Computed values

ZrSi2 (space group Cmcm)
functional: PET-OMat-S (machine-learned potential)
unit cell volume: 202.1 Å³
number of atoms in the cell: 12

B2 VTc
functional: GGA-PBEsol
unit cell volume (2 atoms): 26.68 Å³

HfNiAs (space group R3m)
functional: r²SCAN
unit cell volume (hexagonal axes, Z = 15): 703.8 Å³

Hf1 Nb1 O6 Pb2 (space group P4/mmm)
functional: MACE-MPA-0 (machine-learned potential)
unit cell volume (10 atoms): 141.4 Å³
volume per atom: 14.14 Å³

Al1 Cu1 Se4 Zn2 (space group P-42c)
functional: r2SCAN+rVV10
cell volume V (16 atoms): 349.9 Å³

Al6 Hf2 Ru3 Ti1 (space group Imm2)
functional: PET-MAD-S 1.6 (machine-learned potential)
unit cell volume: 367.5 Å³
number of formula units Z: 2

W2MoGe6 (space group C222)
functional: GGA-PBEsol
unit cell volume: 269.4 Å³
number of formula units Z: 2
volume per atom: 14.97 Å³

CsCl-type rubidium hydride
functional: r²SCAN
cell volume V: 45.50 Å³
number of formula units Z: 1
volume per atom: 22.75 Å³

La1 Li1 Ni1 (space group P-62m)
functional: PET-OMat-S (machine-learned potential)
conventional cell volume: 183.8 Å³
number of formula units Z: 3

Fe1 Mo3 Ta4 (space group Pmmm)
functional: r²SCAN
volume of the conventional unit cell: 129.0 Å³
number of formula units Z: 1
volume per atom: 16.12 Å³

C2 Hf1 Si2 Sn1 (space group P3m1)
functional: PET-MAD-S 1.6 (machine-learned potential)
conventional cell volume (6 atoms): 90.23 Å³

Al3 Pd1 Zr2 (space group R-3m)
functional: EAM (force field)
remark: doubtful: it relaxed to a cell whose proportions differ from the given one's by over 8%
cell volume (hexagonal axes): 329.9 Å³
number of formula units Z: 3

B2 Hg1 Li2 (space group P-6m2)
functional: GGA-PBE
volume of the unit cell: 65.40 Å³
number of atoms in the cell: 5

Li1 Rb1 Se1 (space group P4/nmm)
functional: r²SCAN
unit cell volume (Z = 2): 159.4 Å³

rock-salt tin telluride
functional: r²SCAN
volume of the unit cell: 258.7 Å³
number of atoms in the cell: 8

InGa7As8 (space group F-43m)
functional: r²SCAN
unit-cell volume (64 atoms): 1500 Å³
volume per atom: 23.44 Å³

RuCo5Ni (space group Cm)
functional: GGA-PBE
unit-cell volume (Z = 2): 159.2 Å³
volume per atom: 11.37 Å³

Pb3 Sn1 Te4 (space group P4/mmm)
functional: GFN1-xTB (tight binding)
conventional cell volume: 231.4 Å³
number of formula units Z: 1
volume per atom: 28.92 Å³

spinel nickel ferrite (space group Fd-3m)
functional: r2SCAN+U
conventional cell volume (Z = 8): 602.6 Å³

Ag (space group R-3m)
functional: EAM (force field)
cell volume (hexagonal axes, 9 atoms): 154.6 Å³
volume per atom: 17.18 Å³

Mn2 Si1 Sn1 Y1 (space group Cmcm)
functional: r2SCAN+rVV10
remark: doubtful: the cells may be in different spin or electronic states, so their differences needn't come from the stated change
conventional cell volume: 389.8 Å³
number of atoms in the cell: 20

CaZr2N3 (space group Immm)
functional: r²SCAN
conventional cell volume: 173.5 Å³
number of formula units Z: 2

lorenzenite (Na<sub>2</sub>Ti<sub>2</sub>Si<sub>2</sub>O<sub>9</sub>)
functional: HSE
unit-cell volume: 660.6 Å³
number of formula units Z: 4

Ir2 Mg5 Rh1 (space group Pbam)
functional: r²SCAN
conventional cell volume (Z = 2): 252.8 Å³